* orthorhombic Bi$_3$LuSr$_3$ in Pnma: AMSET without the carriers' screening of phonons (r²SCAN's bands fitted to HSE06's, with spin-orbit coupling) μ$_e$ (AMSET, 600 K) 10 cm2/V·s, AMSET power factor at 600 K and optimal electron doping 5.1 μW/(cm K²), n-type Seebeck coefficient S (10¹⁹ cm⁻³, 600 K, AMSET) -384 μV K⁻¹, peak dimensionless figure of merit for electron carriers at 600 K with an assumed phonon thermal conductivity κ$_{ph}$ 0.27, AMSET electron mobility along the second-best axis at 600 K 8 cm2/V·s, intrinsic electron–polar-phonon scattering rate at 600 K 200.7 per ps
* orthorhombic In$_4$Se$_3$ in Pnnm, temperature: 600, bands: hse06, carriers: electrons, doping: 19: AMSET without the carriers' screening of phonons (r²SCAN's bands fitted to HSE06's, with spin-orbit coupling) μ$_e$ (AMSET, 600 K) 112 cm2/V·s, AMSET electron mobility along the second-best axis at 600 K 106 cm2/V·s, ratio of POP to total scattering rate for electrons in the pristine crystal at T = 600 K 98 %, intrinsic electron–polar-phonon scattering rate at 600 K 89.4 per ps, electron mobility at n = 10¹⁹ cm⁻³ and 600 K (AMSET) 104 cm2/V·s, electron conductivity σ$_n$ at 600 K (10¹⁹ electrons/cm³, AMSET) 166 S/cm